Calculated properties

At the r²SCAN level, Ca1 La2 Pt2 (P4/mbm) shows a ρλ product along the least favorable axis of 20.7 ×10⁻¹⁶ Ω m².
According to r²SCAN, C2 Yb1 (I4/mmm) has a ρλ product along the least favorable axis of 23.6 ×10⁻¹⁶ Ω m² and a transport spin polarization Pt of 63 %.
According to r²SCAN, Ag1 Ga1 Zn3 (Cmcm) has a ρλ product along the least favorable axis of 15.6 ×10⁻¹⁶ Ω m².
At the r²SCAN level, B2 Ta1 W1 (Pmc2_1) shows a ρλ product along the least favorable axis of 11.4 ×10⁻¹⁶ Ω m².
According to r²SCAN, Ga4 Ge2 Sc3 (P-62m) has a ρλ product along the least favorable axis of 33.9 ×10⁻¹⁶ Ω m².
At the r²SCAN level, B2 Pu1 Ru3 (P6/mmm) shows a ρλ product along the least favorable axis of 16.4 ×10⁻¹⁶ Ω m² and a transport spin polarization Pt of -26 %.
At the r²SCAN level, Au6 Pd1 Ti2 (C2/m) shows a ρλ product along the least favorable axis of 39.9 ×10⁻¹⁶ Ω m².
According to r²SCAN, AcRu2B2 (Fddd) has a ρλ product along the least favorable axis of 32.2 ×10⁻¹⁶ Ω m².
At the r²SCAN level, Ce2 Co1 In8 (P4/mmm) shows a ρλ product along the least favorable axis of 39.2 ×10⁻¹⁶ Ω m².
According to r2SCAN+rVV10, Bi4 Mg1 Ni2 (Cmcm) has a ρλ product along the least favorable axis of 35.2 ×10⁻¹⁶ Ω m².
At the r²SCAN level, Ge3 Ni1 Pr1 (Cmmm) shows a ρλ product along the least favorable axis of 54.7 ×10⁻¹⁶ Ω m².
At the r²SCAN level, Ca2Ni4SnSb3 (P-4m2) shows a ρλ product along the least favorable axis of 19.5 ×10⁻¹⁶ Ω m².
At the r²SCAN level, BaAu6Sn8 (R-3) shows a ρλ product along the least favorable axis of 23.8 ×10⁻¹⁶ Ω m².
According to r²SCAN, N4 Sc1 Y2 Zr1 (P2/m) has a ρλ product along the least favorable axis of 19.5 ×10⁻¹⁶ Ω m².
According to r²SCAN, Ir3 Ni2 Sr1 (P6/mmm) has a ρλ product along the least favorable axis of 10.7 ×10⁻¹⁶ Ω m².
At the r²SCAN level, Ga2 Ni2 Pd1 (P4/mbm) shows a ρλ product along the least favorable axis of 13.6 ×10⁻¹⁶ Ω m².